compound & space group & functional & result \\
\hline
Tl$_6$CoCl$_8$ & R$\bar{3}$m & r2SCAN+U+rVV10 & energy above hull (E$_{hull}$) 66 meV/atom; theoretical density 5.32 g/cm3; DFT+SOC formation energy -1.007 eV per atom \\
ordered Rb$_{1.5}$Na$_{0.5}$TlCl$_3$ & C2/m & r2SCAN+rVV10 & energy above hull (E$_{hull}$) 37 meV/atom; cohesive energy 3.22 eV per atom; theoretical density 3.93 g/cm3; DFT+SOC formation energy -1.837 eV per atom \\
Re$_2$O$_3$Cl$_7$ & P2$_1$/c & r2SCAN+rVV10 & energy above hull (E$_{hull}$) 0.0 meV/atom; cohesive energy 3.94 eV per atom; theoretical density 4.19 g/cm3; DFT+SOC formation energy -1.116 eV per atom \\
Tl$_2$CuSnS$_4$ & I$\bar{4}$ & r2SCAN+rVV10 & energy above hull (E$_{hull}$) 55 meV/atom; cohesive energy 3.49 eV per atom; theoretical density 6.07 g/cm3; DFT+SOC formation energy -0.370 eV per atom \\